Computed values

Ba3SrZn2W2O12 [R3m], V on Zn's site, site 3a at 0 0 0.12
functional: DD-RSH-CAM
remark: further charges may be stable
triple donor level (3+/2+) above E_v: 2.23 eV
triple donor level (3+/2+) below E_c: 3.33 eV
donor level (1+/0) above E_v: 4.65 eV